Computed values

formula  space group  case  theory  Seebeck coefficient with 10¹⁹ electrons per cm³ at 600 K by AMSET [μV/K]  peak power factor with electrons at 600 K by AMSET [μW/(cm K²)]  peak power factor with electrons at 600 K by AMSET along the best axis [μW/(cm K²)]  ratio of the best axis's peak power factor with electrons at 600 K by AMSET to the worst axis's at that doping  peak figure of merit with electrons at 600 K for an assumed lattice
Cu3AuO2  I4132  temperature: 600, bands: hse06, carriers: electrons, doping: 19  AMSET without the carriers' screening of phonons (r2SCAN's bands fitted to HSE06's, with spin-orbit coupling)  -361  8.1  8.1  1.0  0.38
Tl2GaAlTe4  I-42m  temperature: 600, bands: hse06, carriers: electrons, doping: 19  AMSET without the carriers' screening of phonons (r2SCAN's bands fitted to HSE06's, with spin-orbit coupling)  -348  7.8  12.2  2.2  0.31